Calculated properties

1. Nb4Mo10P7S14 [P321]: r2SCAN+rVV10 ionisation energy of a free-standing layer 5.81 eV, vacuum level offset ΔE_vac between the two sides of an isolated layer 0.22 eV, computed bulk-to-monolayer band-gap widening 0.00 eV, areal magnetization of an isolated monolayer 0 μB per nm², exfoliation energy per unit area 20.8 meV Å⁻²